Calculated properties

C19H17ClO2 (space group P-1) | r2SCAN+rVV10 | hole effective mass at 6° from the c* axis: 10 m₀ | hole effective mass at 9° from the normal to the bc plane: 18 m₀ | effective hole mass along a direction 7 degrees from the crystallographic b axis: 24 m₀
praseodymium aluminum borate (space group C2/c) | r²SCAN | effective mass of holes in the b direction: 2.0 m₀ | m*h (∥ [101]): 4.7 m₀ | hole effective mass at 23° from [10−1]: 23 m₀
Ba3SrTa2O9 (space group P-3m1) | r²SCAN | effective mass of holes in the a–b plane: 2.6 m₀ | effective mass of holes in the c direction: 3.9 m₀
Rb3Co2PaO6 (space group C2/m) | r2SCAN+U | valence-band hole effective mass at an angle of 6° to a: 2.7 m₀ | effective mass of holes in the b direction: 3.1 m₀ | hole effective mass at 6° from the c* axis: 7.5 m₀
RbNa2ScCl6 (space group C2) | r2SCAN+rVV10 | effective mass of holes in the b direction: 4.1 m₀ | valence-band hole effective mass at an angle of 3° to a: 11 m₀
La12Mn3Al4Se28 (space group P1) | r2SCAN+rVV10 | hole effective mass at 12° from [110]: 2.1 m₀ | hole effective mass at 14° from [1−10]: 3.8 m₀ | hole effective mass at 15° from the c* axis: 7.3 m₀
C16H8F6O2 (space group P21/c) | r2SCAN+rVV10 | effective mass of holes in the b direction: 1.0 m₀
RbVOF4 (space group P21/c) | r²SCAN | effective mass of holes in the c direction: 3.7 m₀ | effective mass of holes in the b direction: 10 m₀
Rb3PbF7 (space group Cm) | r²SCAN | hole effective mass at 4° from the c* axis: 10 m₀ | effective mass of holes in the b direction: 20 m₀
Sc3O3(AsO4) (space group R3m) | r²SCAN | effective mass of holes in the a–b plane: 3.1 m₀ | effective mass of holes in the c direction: 4.1 m₀
MgH4C4O6 (space group C2/c) | r²SCAN | hole effective mass at 14° from [10−1]: 3.6 m₀ | hole effective mass at 6° from [101]: 7.4 m₀ | effective mass of holes in the b direction: 45 m₀
Sr11Os4O24 (space group C2/c) | r²SCAN | hole mass 17° off the c-axis: 12 m₀ | effective mass of holes in the b direction: 22 m₀ | hole effective mass at 17° from the normal to the bc plane: 30 m₀
NaCuIn2S4 (space group I-4) | r²SCAN | effective mass of holes in the a–b plane: 2.2 m₀ | effective mass of holes in the c direction: 1.3 m₀
NaLiY2S4 (space group Imma) | r²SCAN | effective hole mass parallel to a: 1.1 m₀ | effective mass of holes in the c direction: 1.4 m₀ | effective mass of holes in the b direction: 1.8 m₀
BaSe3 (space group Pc) | r2SCAN+rVV10 | valence-band hole effective mass at an angle of 3° to a: 0.32 m₀ | hole effective mass at 3° from the c* axis: 1.4 m₀ | effective mass of holes in the b direction: 4.2 m₀
C7H7BrN2O (space group P21) | r2SCAN+rVV10 | hole mass 18° off the c-axis: 1.4 m₀ | effective mass of holes in the b direction: 9.8 m₀ | hole effective mass at 18° from the normal to the bc plane: 10 m₀
Cs3Pm2BiSe6 (space group C2/m) | r2SCAN+rVV10 | effective mass of holes in the b direction: 1.1 m₀ | valence-band hole effective mass at an angle of 5° to a: 1.1 m₀ | hole effective mass at 5° from the c* axis: 7.3 m₀
MgZnS2 (space group Pmc21) | r²SCAN | effective hole mass parallel to a: 1.5 m₀ | effective mass of holes in the c direction: 1.6 m₀ | effective mass of holes in the b direction: 2.0 m₀
LiCuHfSe3 (space group P21/m) | r²SCAN | effective mass of holes in the b direction: 0.31 m₀ | hole effective mass at 19° from [101]: 2.7 m₀ | hole effective mass at 8° from [10−1]: 11 m₀
LaAgMgFeO6 (space group Pc) | r2SCAN+U | hole effective mass at 23° from the normal to the bc plane: 3.9 m₀ | hole effective mass at 3° from [10−1]: 7.8 m₀ | effective mass of holes in the b direction: 12 m₀
AlSbO3 (space group P212121) | r2SCAN+rVV10 | effective mass of holes in the b direction: 3.1 m₀ | effective mass of holes in the c direction: 4.5 m₀ | effective hole mass parallel to a: 19 m₀
α-quartz-type FePO4 (space group P3121) | r2SCAN+U | effective mass of holes in the a–b plane: 3.5 m₀
LiInCl4 (space group C2/m) | r2SCAN+rVV10 | effective hole mass parallel to a: 1.2 m₀ | effective mass of holes in the b direction: 9.4 m₀ | hole effective mass mh* normal to the (001) plane: 25 m₀
Ce2OCl3 (space group C2/m) | r2SCAN+U | effective mass of holes in the b direction: 9.1 m₀
Ba2TiVO6 (space group I4/mmm) | r2SCAN+U | effective mass of holes in the a–b plane: 2.5 m₀ | effective mass of holes in the c direction: 17 m₀
RbK2CdBr5 (space group I4/mcm) | r2SCAN+rVV10 | effective mass of holes in the a–b plane: 3.3 m₀ | effective mass of holes in the c direction: 5.2 m₀
CuCoAs2O7 (space group P1) | r2SCAN+U | hole effective mass at 8° from [011]: 5.9 m₀ | hole effective mass at 6° from [01−1]: 9.2 m₀ | hole effective mass at 7° from the normal to the bc plane: 39 m₀
SrSbS2F (space group P4/nmm) | r2SCAN+rVV10 | effective mass of holes in the a–b plane: 0.053 m₀ | effective mass of holes in the c direction: 3.4 m₀
BaNi(PO4)2 (space group C2/m) | r2SCAN+U | effective mass of holes in the b direction: 1.9 m₀ | valence-band hole effective mass at an angle of 4° to a: 23 m₀
CsRbSnCl4 (space group I4mm) | r2SCAN+rVV10 | effective mass of holes in the a–b plane: 0.16 m₀
KNd(SO4)2·H2O (space group P21/c) | r²SCAN | effective mass of holes in the b direction: 15 m₀ | hole effective mass at 12° from [101]: 15 m₀ | hole effective mass at 10° from [10−1]: 32 m₀
CsNiHfS3 (space group P-1) | r²SCAN | hole effective mass at 7° from [11−1]: 0.97 m₀ | hole effective mass at 13° from the normal to the bc plane: 2.6 m₀